Calculated properties

r²SCAN gives BaSrY2S5 (barium strontium yttrium sulfide) [Pbam] a volume of the conventional unit cell of 968.0 Å³ and a number of atoms in the cell of 36.